Computed values

compound  space group  theory  result
gold aluminum phosphide (Au4AlP10)  R3m, No. 160  DFT-r2SCAN  interband imaginary permittivity ε″ at 0.5 eV 11; interband imaginary permittivity ε″ at 0.75 eV 7.7; interband imaginary permittivity ε″ at 1 eV 5.5; interband imaginary permittivity ε″ at 1.25 eV 3.1; interband imaginary permittivity ε″ at 1.5 eV 4.1; interband imaginary permittivity ε″ at 2 eV 6.5
SnPb3Se2Te2  P4/mmm, No. 123  PET-OMAD-S (machine-learned potential)  volume per atom 30.6 Å3/atom
sodium lithium cerium bromide (NaLiCeBr6)  P-31c, No. 163  r²SCAN+rVV10  formation energy per atom -1.76 eV atom⁻¹
C3H9N3O3  P-1, No. 2  r²SCAN+rVV10  energy above the ground-state hull 317 meV per atom; cohesive energy per atom 4.08 eV atom⁻¹; D_calc 1.38 g/cm^3